Calculated properties

compound, space group, functional, result
orthorhombic Al2Cu5Ni, Pbam, DFT (r2SCAN), unit cell volume (Z = 2) 189.8 Å³
CaNiO3, P63mc, r²SCAN+U, unit cell volume 112.2 Å³; number of formula units Z 2
alpha-Al2O3, R-3c, DFT-PBE, "unit cell volume (hexagonal axes, Z = 6) 262.8 Å³; volume per atom 8.761 Å³"
LaAlSe2, Pm, DFT (r2SCAN), unit cell volume 99.92 Å³; number of formula units Z 1; volume per atom 24.98 Å³
trigonal CrNb2Ba3O9, P-3m1, DFT (r2SCAN), unit cell volume (15 atoms) 199.4 Å³; volume per atom 13.29 Å³
monoclinic Nb2Rb3AsSe11, Cc, rVV10, unit cell volume 2024 Å³; number of atoms in the cell 68; volume per atom 29.77 Å³
monoclinic MnCaSi2O6, C2/c, r²SCAN+U, unit cell volume (Z = 4) 462.8 Å³; volume per atom 11.57 Å³
tetragonal Al5Cu2Ni2Ir, P4mm, DFT-PBEsol, unit cell volume (Z = 1) 125.1 Å³
tetragonal CdZnTe2, P-4m2, Stillinger-Weber (force field), unit cell volume 124.2 Å³; number of atoms in the cell 4; volume per atom 31.05 Å³
monoclinic Ni3CuO2F6, P21/c, PBE+U, unit cell volume 273.1 Å³; number of formula units Z 2
monoclinic Y2H2O2SeS, Pm, DFT-PBEsol, unit cell volume (8 atoms) 139.8 Å³
orthorhombic CrAlMgS4, Imma, DFT (r2SCAN), unit cell volume 527.2 Å³; number of formula units Z 4